MACE-MPA-0 (machine-learned potential) run on Ca3MgSe4 [Imm2] (remark: doubtful: the cell and its end members may not have kept one structure) finished: E_mix (ref. MgSe and CaSe, both P63mc) = 37.83 meV per atom